Formula & Space group & Method & Result \\
\hline
monoclinic Pt5Au & C2/m & r²SCAN & ε_2 at 3 eV excluding the intraband (Drude) term 11; ε_2 at 5 eV excluding the intraband (Drude) term 4.6 \\
monoclinic MgPd2Ga8 & C2/m & r²SCAN & ε_2 at 3 eV excluding the intraband (Drude) term 13; ε_2 at 5 eV excluding the intraband (Drude) term 5.1 \\
tetragonal CoNiPt4 & P4/mmm & r²SCAN & ε_2 at 0.5 eV excluding the intraband (Drude) term 87; ε_2 at 0.75 eV excluding the intraband (Drude) term 55; ε_2 at 1 eV excluding the intraband (Drude) term 48; ε_2 at 1.25 eV excluding the intraband (Drude) term 40; ε_2 at 1.5 eV excluding the intraband (Drude) term 32; ε_2 at 2 eV excluding the intraband (Drude) term 23 \\
orthorhombic HoAsS & Pnma & r²SCAN & ε_2 at 3 eV excluding the intraband (Drude) term 6.4; ε_2 at 5 eV excluding the intraband (Drude) term 10 \\